[hybrid DFT (HSE06)] Hf₃Sc₄O₁₂ (space group P-1): lattice thermal conductivity κa at 300 K (Boltzmann transport, HSE06 hybrid functional) = 3.06 W/(m K), phononic thermal conductivity κph parallel to the crystallographic b axis at 300 K from the BTE at the HSE06 level = 2.70 W/(m K), BTE-predicted c-direction phonon thermal conductivity κph at 300 K in HSE06 = 2.92 W/(m K), cutoff MFP giving half of the total lattice thermal conductivity at 300 K by the BTE with the HSE06 hybrid functional = 55.9 nm, κL,avg (300 K, isotopically pure, BTE, HSE06) = 2.97 W/(m K), Γ_4ph/Γ_total of heat-carrying modes (300 K, BTE, HSE06) = 13.8 %